When Y2Zn2Te (space group R-3m) (partner: Mg(0001)) is calculated with r2SCAN meta-GGA, the work of adhesion Wad on Mg(0001) (r2SCAN) is 1.30 J/m2 and the adhesion-to-cohesion ratio for contact with magnesium (0001) at the r²SCAN level is 1.067.